Calculated properties

| crystal | space group | theory | result |
|---|---|---|---|
| 1T-vanadium dichloride | - | HSE06+D3 | calculated bandgap energy 4.31 eV |
| FeMg3Ca3NaSi8O24 | P2 | r²SCAN+U | net magnetization 0.12 μB/atom |